the BeO (10-10)/TlInSe2 (211) heterojunction, coincidence cell 2 was studied in r²SCAN+rVV10 with HSE06 band edges, where its valence band offset E_v(BeO) − E_v(TlInSe2) equals -3.74 eV and its conduction band offset E_c(BeO) − E_c(TlInSe2) equals 4.91 eV. the Gd3Ga5O12 (110)/CsICl2 (10-11) heterojunction was studied in r²SCAN+rVV10 with HSE06 band edges (remark: 4f levels left out), where its valence band offset E_v(Gd3Ga5O12) − E_v(CsICl2) equals -0.325 eV and its conduction band offset E_c(Gd3Ga5O12) − E_c(CsICl2) equals 1.67 eV.